Crystal	Space group	Case	Theory	Remark	Result
Sc4AgAl12	Im-3m	-	r2SCAN meta-GGA	-	reflectance at a wavelength of 450 nm 55 %; reflectance at a wavelength of 550 nm 63 %; reflectance at a wavelength of 633 nm 64 %; reflectance at a wavelength of 650 nm 64 %
monoclinic La6Bi2Sb3Te	#12	121Sb Mössbauer spectrum	r2SCAN+rVV10	-	mean isomer shift δ with respect to InSb 1.13 mm/s
Y-124 (Y124)	-	point defect Co_Cu (site 1 of 2), doped with 25% cobalt	r2SCAN+rVV10	-	density of states within about 0.4 eV of the Fermi energy 0.255 states/eV per atom; spin polarization near the Fermi level -22.26 %
hexagonal Y3Mg3RhPtCu	#174	-	r2SCAN meta-GGA	-	modulus of rigidity (G) 24.3 GPa; tensile modulus 66.1 GPa; Poisson ratio (ν) 0.36; ρ 6.18 g/cm³; K 79.6 GPa; universal anisotropy factor AU 0.48
monoclinic CdTcO4Cl	#12	-	r2SCAN meta-GGA	has imaginary modes; without LO-TO splitting	maximum zone-center phonon frequency (no LO-TO splitting) 972 cm⁻¹
rhombohedral La2PdAl3	#166	-	r2SCAN meta-GGA	-	average Bader volume of La 22.7 Å^3; average Bader volume of Pd 25.8 Å^3; average Bader volume of Al 19.1 Å^3
monoclinic YSnF7	#14	-	r2SCAN meta-GGA	-	Fröhlich coupling constant α for electrons 4.58; polaron binding energy E_pol (electron) 244 meV; polaronic electron mass 2.6 mₑ; effective LO phonon energy ħω_LO 50 meV
hexagonal FrMgBr3	#194	-	r2SCAN+rVV10	-	average net Bader charge per Fr atom 0.87 e; average net Bader charge per Mg atom 1.71 e; average net Bader charge per Br atom -0.86 e
tetragonal Sc2ZrZn	#123	-	r2SCAN meta-GGA	-	Vzz(Sc) -0.60 ×10²¹ V/m²; (Vxx − Vyy)/Vzz at the Sc site 0.00; Sc quadrupolar coupling magnitude 3.21 MHz; maximum scandium nuclear quadrupole resonance (NQR) frequency 0.688 MHz; Vzz(Zr) -0.05 ×10²¹ V/m²; (Vxx − Vyy)/Vzz at the Zr site 0.00
tetragonal AgAu2InSb2	#115	-	HSE06 hybrid DFT	-	calculated energy band gap 0.00 eV
monoclinic BaYF5	#11	-	r2SCAN meta-GGA	-	formation enthalpy -4.33 eV/atom
monoclinic SrMg11Pt	#12	(111) surface plane	r2SCAN meta-GGA	-	specific surface energy 0.73 J/m²
Sc2FeTl4Sn2	I4/mmm	-	AM05	doubtful	spin polarization near the Fermi level -37.12 %
ordered crystalline indium gallium zinc oxide	-	Li hopping between interstitial positions, q=+1	r2SCAN meta-GGA	-	[0 1 0] migration barrier 0.35 eV; upper-bound migration barrier for 2D percolation within the (0 0 1) plane 0.53 eV; upper limit of the migration energy for three-dimensional diffusion 2.68 eV
RbK5As2	P3m1	(11-20) surface, 14.4 Å film	HSEsol	doubtful: it includes the strain energy of another functional's geometry	specific surface energy 0.27 J/m²
tetragonal Hg2SnSiP4	#82	CB electrons	HSE06 with spin–orbit coupling	-	(PF/τ)_max (300 K) 3.5 ×10¹⁰ W/(m K² s); (PF/τ)_max (600 K) 14 ×10¹⁰ W/(m K² s); (PF/τ)_max (900 K) 30 ×10¹⁰ W/(m K² s)
monoclinic GeOF2	#4	-	r2SCAN+rVV10	-	elastic tensor component C11 27.2 GPa; elastic tensor component C12 3.1 GPa; elastic tensor component C13 9.1 GPa; elastic tensor component C22 53.7 GPa; elastic tensor component C23 6.2 GPa; elastic tensor component C33 41.8 GPa
trigonal HgAs2	#164	-	r2SCAN+rVV10	-	energy separation ΔE to the next valence band 0.89 eV
ThTeF2	Pmmn	-1.6% uniaxial strain along [001]	Hartree-Fock	-	wavenumber of the lowest-lying optical phonon at the Brillouin zone centre (negative if imaginary) 63.36 cm⁻¹
orthorhombic La6Co2Zn	#71	-	r2SCAN meta-GGA	-	dNN(Co–Co) 2.42 Å; first-neighbor distance r(La–Co) 2.50 Å; first-neighbor distance r(Co–Zn) 2.77 Å; first-neighbor distance r(La–Zn) 3.12 Å
CsMnO4	Pnma	-	r2SCAN meta-GGA	-	rms displacement of Cs along the a axis at 298 K 0.162 Å; rms displacement u_rms of Cs along [010] at T = 298 K 0.183 Å; 298 K rms displacement ⟨u_c²⟩^(1/2) of cesium atoms 0.165 Å; rms displacement of Mn along the a axis at 298 K 0.173 Å; rms displacement u_rms of Mn along [010] at T = 298 K 0.169 Å; 298 K rms displacement ⟨u_c²⟩^(1/2) of manganese atoms 0.156 Å
monoclinic NbMoS4	#6	-	r2SCAN+rVV10	-	net magnetization 0.00 μB per atom
cubic Ba2SrRhO6	#225	-	r2SCAN meta-GGA	-	formation enthalpy -2.17 eV/atom
monoclinic ZrO2	P21/c	F on O's site next to Nb on Zr's site	HSE06 hybrid DFT	-	binding energy of the complex for Fermi level at the host's own trapped hole's level (energy cost of separating the pair) -0.30 eV; binding energy of the complex for EF at midgap (energy cost of separating the pair) -0.30 eV; binding energy of the complex for EF at the CBM (energy cost of separating the pair) 0.23 eV; binding energy of the complex for neutral pair from neutral constituents (energy cost of separating the pair) 1.00 eV